Calculated properties

Th3SbO5 [P4/nmm] / r2SCAN+rVV10 / net magnetic moment 0.00 μB/formula unit
InCsH<sub>4</sub> [I4<sub>1</sub>/amd, no. 141] / r2SCAN+rVV10 / net magnetic moment per f.u. 0.00 μ_B
BiCa<sub>2</sub>TlO<sub>6</sub> [R3, no. 146] / r²SCAN / net magnetic moment 0.00 μB/formula unit
MgNaFr<sub>2</sub>F<sub>6</sub> [Fm-3m, no. 225] / r²SCAN / total spin moment 1.0 μB per formula unit
CuCo<sub>4</sub>Ti [F-43m, no. 216] / r²SCAN (remark: doubtful) / magnetic moment 5.54 μB per formula unit
Ni<sub>3</sub>PtCo<sub>2</sub>Fe<sub>4</sub> [Amm2, no. 38] / GGA-PBEsol (remark: another spin order may be lower) / total spin moment 15.69 μB per formula unit
Sn3Ta2NbSe6 [P63] / r2SCAN+rVV10 / net moment per formula unit 0.00 μB
Rh<sub>2</sub>Mn<sub>2</sub>S<sub>5</sub> [Pca2<sub>1</sub>, no. 29] / r2SCAN+rVV10 / total magnetic moment per formula unit 0.00 μB
Hf6MnOs5 [Immm] / r²SCAN / magnetic moment 0.00 μB/formula unit
HgAg<sub>2</sub>I<sub>4</sub> [P-42m, no. 111] / r2SCAN+rVV10 / net magnetic moment per f.u. 0.00 μ_B
RbMoTeO6 [P-31m] / r²SCAN (remark: another spin order may be lower) / total spin moment per formula unit 0.58 μB
ZrBaF<sub>6</sub> [P2<sub>1</sub>/c, no. 14] / r2SCAN+rVV10 / total spin moment per formula unit 0.00 μB
HFeO<sub>2</sub> [Cmcm, no. 63] / DFT-LDA (remark: other calculations of this phase find no net moment) / total spin moment per formula unit 1.0 μB
Sc<sub>5</sub>La<sub>3</sub>O<sub>12</sub> [Ia-3d, no. 230] / HSE / net magnetic moment per f.u. 0.00 μ_B
MnHfO3 [R3c] / GGA-PBE / magnetic moment 0.00 μB/formula unit
PbPdCa [Pnma, no. 62] / r²SCAN / net moment 0.00 μB/formula unit
Pt4CoNiCu8 [P2/m] / DFT-LDA (remark: another spin order may be lower) / net magnetic moment 1.95 μB per formula unit
Pt<sub>5</sub>Co<sub>3</sub> [P4/mmm, no. 123] / r²SCAN / net magnetic moment 8.04 μB per formula unit
TiCoLi<sub>2</sub>O<sub>4</sub> [P2/m, no. 10] / GGA-PBE (remark: other calculations of this phase find no net moment) / net magnetic moment 1.00 μB per formula unit
Ti5Ru5Sb [P3m1] / r2SCAN+rVV10 / magnetic moment 0.00 μB/formula unit
Mn4VS8 [F-43m] / r²SCAN / net magnetic moment 17.00 μB per formula unit
Ti2NiGe2 [I-42d] / r²SCAN / total magnetic moment 0.00 μB/formula unit
BeTi [Pm-3m, no. 221] / r2SCAN+rVV10 / magnetic moment per formula unit 0.00 μB
AlCr<sub>2</sub>C MAX phase [P6<sub>3</sub>/mmc, no. 194] / PBE0 / total magnetic moment per formula unit 0.1 μB